{"formula": "Y2CTe", "sg": "P63/mmc", "xc": "r2SCAN+rVV10", "energy released on reaction with solid magnesium [eV per Mg atom]": 0.00, "first-step magnesium uptake by weight of starting material [%]": 0.0}
{"formula": "magnesium titanium nitride (MgTi3N)", "sg": "Pm-3m", "xc": "DFT (r2SCAN)", "energy released on reaction with solid magnesium [eV per Mg atom]": 0.00, "first-step magnesium uptake by weight of starting material [%]": 0.0}